[r2SCAN+rVV10, harmonic, at constant volume] LaV3O9 (P21/m, No. 11): harmonic heat capacity at 298 K by r2SCAN = 234 J/(mol K)
[r2SCAN, harmonic, at constant volume] Li13W15N28 (P-3): harmonic heat capacity at 298 K by r2SCAN = 1008 J/(mol K)
[r2SCAN+rVV10, harmonic, at constant volume] Rb2TeSe4 (C2/m, No. 12): harmonic heat capacity at 298 K by r2SCAN = 170.1 J/(mol K)
[r2SCAN, harmonic, at constant volume] gamma-CuTi-type TiAg: harmonic heat capacity at 298 K by r2SCAN = 46.8 J/(mol K)
[r2SCAN+rVV10, harmonic, at constant volume] TlBaAg2Te4 (I4mm, No. 107): harmonic heat capacity at 298 K by r2SCAN = 196.8 J/(mol K)
[r2SCAN+rVV10, harmonic, at constant volume] Ag2InGaTe2Se2 (C2, No. 5): harmonic heat capacity at 298 K by r2SCAN = 192.8 J/(mol K)
[r2SCAN, harmonic, at constant volume] Ta2Te2S (P21/m, No. 11): harmonic heat capacity at 298 K by r2SCAN = 117.0 J/(mol K)
[r2SCAN, harmonic, at constant volume] La2Si3O9 (P63/m, No. 176): harmonic heat capacity at 298 K by r2SCAN = 237 J/(mol K)
[r2SCAN, harmonic, at constant volume] Ag2Pd2O7 (Fd-3m, No. 227): harmonic heat capacity at 298 K by r2SCAN = 212 J/(mol K)
[r2SCAN+rVV10, harmonic, at constant volume] Ge3TaSb23Se43 (R3, No. 146): harmonic heat capacity at 298 K by r2SCAN = 1687 J/(mol K)
[r2SCAN, harmonic, at constant volume] Ti3Ir2ZnO (Fd-3m), element: Zn: harmonic heat capacity at 298 K by r2SCAN = 157.5 J/(mol K)
[r2SCAN+rVV10, harmonic, at constant volume] NF3 (P213, No. 198): harmonic heat capacity at 298 K by r2SCAN = 70.4 J/(mol K)
[r2SCAN, harmonic, at constant volume] ZrTi2O (Cmmm, No. 65): harmonic heat capacity at 298 K by r2SCAN = 85.2 J/(mol K)
[r2SCAN, harmonic, at constant volume] Ni2SbTe (P-6m2, No. 187): harmonic heat capacity at 298 K by r2SCAN = 96.0 J/(mol K)
[r2SCAN+rVV10, harmonic, at constant volume] GaSi2Sb (I-42d, No. 122), element: Si: harmonic heat capacity at 298 K by r2SCAN = 88.4 J/(mol K)
[r2SCAN+rVV10, harmonic, at constant volume] Fe6GeTe6S2 (C222, No. 21): harmonic heat capacity at 298 K by r2SCAN = 351 J/(mol K)
[r2SCAN, harmonic, at constant volume] SrHf12S8 (P2/m, No. 10): harmonic heat capacity at 298 K by r2SCAN = 485 J/(mol K)
[r2SCAN, harmonic, at constant volume] YAgSb2 (P4/nmm): harmonic heat capacity at 298 K by r2SCAN = 97.6 J/(mol K)
[r2SCAN+rVV10, harmonic, at constant volume] NiSbAs (P213): harmonic heat capacity at 298 K by r2SCAN = 70.2 J/(mol K)
[r2SCAN, harmonic, at constant volume] Zr2VAl3 (R-3m): harmonic heat capacity at 298 K by r2SCAN = 133.8 J/(mol K)
[r2SCAN, harmonic, at constant volume] BaSr2Ti2O7 (I4/mmm): harmonic heat capacity at 298 K by r2SCAN = 246 J/(mol K)
[r2SCAN, harmonic, at constant volume] CsK2Fe8Te8 (Immm, No. 71): harmonic heat capacity at 298 K by r2SCAN = 456 J/(mol K)
[r2SCAN, harmonic, at constant volume] AlOF (P-6m2): harmonic heat capacity at 298 K by r2SCAN = 51.0 J/(mol K)
[r2SCAN+rVV10, harmonic, at constant volume] Al4Sb3As (P-43m, No. 215): harmonic heat capacity at 298 K by r2SCAN = 180.0 J/(mol K)
[r2SCAN, harmonic, at constant volume] Li10BaMg2 (Fmmm, No. 69): harmonic heat capacity at 298 K by r2SCAN = 299 J/(mol K)
[r2SCAN, harmonic, at constant volume] FeSi-type OsSi: harmonic heat capacity at 298 K by r2SCAN = 43.0 J/(mol K)
[r2SCAN, harmonic, at constant volume] CoGaGe2 (P-3m1): harmonic heat capacity at 298 K by r2SCAN = 93.2 J/(mol K)
[r2SCAN, harmonic, at constant volume] Hf2SnP (P63/mmc, No. 194): harmonic heat capacity at 298 K by r2SCAN = 92.0 J/(mol K)
[r2SCAN+rVV10, harmonic, at constant volume] In2Te (P-3m1, No. 164): harmonic heat capacity at 298 K by r2SCAN = 73.8 J/(mol K)
[r2SCAN, harmonic, at constant volume] Hf3NiPt2 (Cmcm, No. 63): harmonic heat capacity at 298 K by r2SCAN = 145.2 J/(mol K)
[r2SCAN+rVV10, harmonic, at constant volume] Bi4(P2Se6)3 (P-1, No. 2): harmonic heat capacity at 298 K by r2SCAN = 641 J/(mol K)
[r2SCAN, harmonic, at constant volume] Ga3AlN4 (Pmn21): harmonic heat capacity at 298 K by r2SCAN = 134.4 J/(mol K)